Computed values

HSE06 run on Ge2SiO6 (space group Pbcn, No. 60) finished: cell volume V (Z = 4) = 308.5 Å³, volume per atom = 8.570 Å³
r2SCAN+U run on ZnNi2F9 (space group P1, No. 1) finished: cell volume V (Z = 1) = 133.2 Å³
r2SCAN run on LiBeBO3 (space group Cc, No. 9) finished: cell volume V = 170.6 Å³, number of formula units Z = 4
r2SCAN run on Mn3FeSi4 (space group R3, No. 146) finished: cell volume V (hexagonal axes) = 278.4 Å³, number of formula units Z = 3
PBE+U run on GdRh4In2Ge4 (space group I-42m) finished: cell volume V (Z = 2) = 420.2 Å³
r2SCAN run on YCuSi (space group P-6m2, No. 187) finished: cell volume V = 56.49 Å³, number of formula units Z = 1, volume per atom = 18.83 Å³
WC run on In2AlGaP3As (space group Amm2) finished: cell volume V = 374.9 Å³, number of formula units Z = 2
r2SCAN run on lithium copper fluorosulfate (LiCu(SO4)F) (space group C2/c, No. 15) finished: cell volume V (Z = 8) = 700.2 Å³
r2SCAN run on HfPd4Au2 (space group P1, No. 1) finished: cell volume V (14 atoms) = 226.8 Å³, volume per atom = 16.20 Å³
PBE+D3(BJ) run on W2Mo2S3Se5 (space group P3m1, No. 156) finished: cell volume V = 226.2 Å³, number of atoms in the cell = 12
r2SCAN run on Ta4Ni2N (space group Fd-3m, No. 227) finished: cell volume V = 1536 Å³, number of atoms in the cell = 112, volume per atom = 13.71 Å³
r2SCAN run on YTaN2 (space group Pnma, No. 62) finished: cell volume V = 200.6 Å³, number of formula units Z = 4